Calculated properties

CrH2Cl6 [C2/c]; r²SCAN+U+rVV10; E_hull 101 meV atom⁻¹; D_calc 2.34 g/cc
Sr2Bi2O2S3 [C2/m]; r2SCAN; E_hull 0.0 meV atom⁻¹; cohesion energy 4.24 eV atom⁻¹; D_calc 5.82 g/cc; energy of formation including the spin-orbit interaction -1.637 eV atom⁻¹
Na2InVBr6 [P1]; r²SCAN+U+rVV10; E_hull 125 meV atom⁻¹; D_calc 3.90 g/cc
Rb2MnCrS4 [Fddd]; r²SCAN+rVV10; E_hull 49 meV atom⁻¹; cohesion energy 3.82 eV atom⁻¹; D_calc 3.11 g/cc
HoVO4 [I41/amd]; r2SCAN (remark: 4f levels left out); E_hull 0.0 meV atom⁻¹; D_calc 5.92 g/cc
Sr3Ga2Sb4 [C2/c]; r²SCAN+rVV10; E_hull 37 meV atom⁻¹; cohesion energy 3.40 eV atom⁻¹; D_calc 5.08 g/cc; energy of formation including the spin-orbit interaction -0.838 eV atom⁻¹
BaSr2ZnO4 [Cmcm]; r2SCAN; E_hull 23 meV atom⁻¹; cohesion energy 4.90 eV atom⁻¹; D_calc 5.48 g/cc
C16H17ClO2Sn [Cc]; r²SCAN+rVV10; E_hull 209 meV atom⁻¹; cohesion energy 4.83 eV atom⁻¹; D_calc 1.69 g/cc; energy of formation including the spin-orbit interaction -0.139 eV atom⁻¹
BiCm3Sn4O14 [R-3m]; r2SCAN; E_hull 3 meV atom⁻¹; cohesion energy 5.45 eV atom⁻¹; D_calc 9.22 g/cc; net magnetisation 7 μB per formula unit; energy of formation including the spin-orbit interaction -2.395 eV atom⁻¹
Sr3CaMn3TiO12 [Pma2]; r²SCAN+U; E_hull 35 meV atom⁻¹; D_calc 5.31 g/cc
Cs2BaThSe4 [P2/m]; r²SCAN+rVV10; E_hull 0.0 meV atom⁻¹; cohesion energy 4.58 eV atom⁻¹; D_calc 5.28 g/cc; energy of formation including the spin-orbit interaction -1.966 eV atom⁻¹
Li3UO4 [I4/mmm]; r²SCAN+U; E_hull 0.0 meV atom⁻¹; D_calc 6.41 g/cc
C7H7NS4W [P-1]; r²SCAN+rVV10; E_hull 172 meV atom⁻¹; cohesion energy 4.92 eV atom⁻¹; D_calc 2.71 g/cc; energy of formation including the spin-orbit interaction -0.121 eV atom⁻¹
Li2HgP4O12 [P21/c]; r2SCAN; E_hull 0.0 meV atom⁻¹; cohesion energy 4.89 eV atom⁻¹; D_calc 3.88 g/cc; energy of formation including the spin-orbit interaction -2.191 eV atom⁻¹
Cs2NbOF5 [I4mm]; r2SCAN; E_hull 7 meV atom⁻¹; cohesion energy 4.93 eV atom⁻¹; D_calc 4.01 g/cc
Rb2Tl2HgBr6 [C2/m]; r²SCAN+rVV10; E_hull 69 meV atom⁻¹; cohesion energy 2.63 eV atom⁻¹; D_calc 5.16 g/cc; energy of formation including the spin-orbit interaction -1.137 eV atom⁻¹